{"compound": "YHF", "space_group": "F-43m, no. 216", "method": "optB86b-vdW", "unit-cell volume [Å³]": 155.9, "number of atoms in the cell": 12, "volume per atom [Å³]": 12.99}
{"compound": "MnCuGa", "space_group": "P6_3/mmc, no. 194", "method": "r2SCAN", "unit-cell volume [Å³]": 82.56, "number of atoms in the cell": 6}
{"compound": "ScInAlN3", "space_group": "Imm2, no. 44", "method": "PET-OMAD-S (machine-learned potential)", "unit-cell volume [Å³]": 129.0, "number of formula units Z": 2, "volume per atom [Å³]": 10.75}
{"compound": "Zr2TiNi", "space_group": "P4/mmm, no. 123", "method": "HSE06", "unit-cell volume [Å³]": 72.35, "number of atoms in the cell": 4}
{"compound": "cubic GeS", "space_group": "Fm-3m, no. 225", "method": "PBEsol", "unit-cell volume [Å³]": 151.5, "number of formula units Z": 4, "volume per atom [Å³]": 18.94}
{"compound": "cubic NbN", "method": "r2SCAN", "unit-cell volume (8 atoms) [Å³]": 85.53, "volume per atom [Å³]": 10.69}
{"compound": "In2Ga4Te3Se3", "space_group": "Cm", "method": "r2SCAN+D3(BJ)", "unit-cell volume [Å³]": 700.2, "number of formula units Z": 2}
{"compound": "NbMoS3", "space_group": "P2_1/m, no. 11", "method": "PET-OMAD-S (machine-learned potential)", "unit-cell volume (Z = 2) [Å³]": 166.2, "volume per atom [Å³]": 16.62}
{"compound": "Ag3InGa2Te6", "space_group": "C2", "method": "r2SCAN+D3(BJ)-ATM", "unit-cell volume [Å³]": 751.8, "number of formula units Z": 2, "volume per atom [Å³]": 31.32}
{"compound": "Ge4S5TeSe2", "space_group": "Cm", "method": "PBEsol", "unit-cell volume [Å³]": 503.1, "number of atoms in the cell": 24}
{"compound": "anti-Ruddlesden-Popper Ca4Sb2O", "space_group": "I4/mmm", "method": "LDA", "unit-cell volume [Å³]": 336.7, "number of atoms in the cell": 14}
{"compound": "Na4CuO4", "space_group": "P-1, no. 2", "method": "r2SCAN", "unit-cell volume (18 atoms) [Å³]": 242.1}
{"compound": "LuCuS2", "space_group": "Pnma", "method": "r2SCAN", "unit-cell volume (16 atoms) [Å³]": 315.0}
{"compound": "La8NiRh5", "space_group": "I-4", "method": "r2SCAN", "unit-cell volume [Å³]": 723.5, "number of atoms in the cell": 28}
{"compound": "Cs2SmYS4", "space_group": "Pmma, no. 51", "method": "r2SCAN", "unit-cell volume [Å³]": 476.3, "number of atoms in the cell": 16}
{"compound": "NbAs", "space_group": "I4_1md, no. 109", "method": "PBEsol", "unit-cell volume [Å³]": 137.3, "number of formula units Z": 4}
{"compound": "In3AlP2As2", "space_group": "P3m1, no. 156", "method": "LDA", "unit-cell volume (8 atoms) [Å³]": 199.2}
{"compound": "ordered Ga0.25Al0.75Sb", "space_group": "R3m, no. 160", "method": "PET-MAD-S 1.6 (machine-learned potential)", "unit-cell volume (hexagonal axes) [Å³]": 705.2, "number of atoms in the cell": 24}
{"compound": "ordered KI1.5Br0.5", "space_group": "C2/m, no. 12", "method": "PBEsol", "unit-cell volume [Å³]": 594.4, "number of atoms in the cell": 12}
{"compound": "Fe2Co3ZnO8", "space_group": "Imm2, no. 44", "method": "PBEsol", "unit-cell volume (28 atoms) [Å³]": 259.2, "volume per atom [Å³]": 9.258}
{"compound": "Ba4PdRh7Cd4", "space_group": "Cm, no. 8", "method": "r2SCAN", "unit-cell volume (Z = 2) [Å³]": 820.0}
{"compound": "InHf4N3", "space_group": "P6_3/mmc, no. 194", "method": "LDA", "unit-cell volume [Å³]": 216.5, "number of atoms in the cell": 16}
{"compound": "wulfenite (PbMoO4)", "space_group": "I41/a", "method": "LAK", "unit-cell volume [Å³]": 365.8, "number of formula units Z": 4, "volume per atom [Å³]": 15.24}
{"compound": "HfNbC2", "space_group": "C2/m", "method": "r2SCAN", "unit-cell volume [Å³]": 189.0, "number of formula units Z": 4, "volume per atom [Å³]": 11.81}